Calculated properties

With r2SCAN shifted to the HSE06 gap + spin-orbit coupling, we obtain for ULi4S5 (I4/m, #87) an ordinary refractive index at 589 nm of 2.96 and a refractive index n in the crystallographic c direction at λ = 589 nm of 2.87.
With r2SCAN meta-GGA, we obtain for Pt3IrNi4 (C2/m, #12) a Fermi-level density of states of 0.98 per eV per atom.
Calculations on MgFeCoP2 (I-4m2) with r2SCAN meta-GGA yield a ρ × λ (worst axis) of 18.4 ×10⁻¹⁶ Ω m².
Calculations on UFr2O2S2 (C2/m, #12) with r2SCAN+rVV10 yield a magnitude of CQ(O) of 0.584 MHz, a highest ν_NQR(O) of 0.158 MHz, a S-site Vzz of -4.86 ×10²¹ V/m², a sulfur electric field gradient (EFG) asymmetry parameter of 0.05, a magnitude of CQ(S) of 8.16 MHz and a highest ν_NQR(S) of 4.08 MHz.
With r2SCAN meta-GGA, we obtain for CuMgCa (P-62m, #189) an optical reflectivity R at 450 nm of 61 %, an optical reflectivity R at 550 nm of 73 %, an optical reflectivity R at 633 nm of 80 % and an optical reflectivity R at 650 nm of 81 %.
Calculations on AuAgNa2Te2 (P-6m2, #187) with MACE-MPA-0 (machine-learned potential) yield a c44 of 4.26 GPa, a VRH Poisson's ratio of 0.361, a polycrystalline longitudinal sound velocity of 2.627 km s⁻¹, a transverse acoustic velocity vT in polycrystalline form of 1.225 km s⁻¹ and a Debye temperature (elastic) of 135.9 K.
With r2SCAN+rVV10, we obtain for PmLaO2Br2 (P4mm, #99) a mn* parallel to the (001) plane of 0.61 m0 and a c-axis electron effective mass of 1.8 m0.
Calculations on SrCs2Br3Cl (Immm, #71) with r2SCAN+rVV10 yield a mean Bader charge on cesium atoms of 0.87 e, a mean Bader charge on strontium atoms of 1.57 e, a mean Bader charge on bromine atoms of -0.82 e and a mean Bader charge on chlorine atoms of -0.84 e.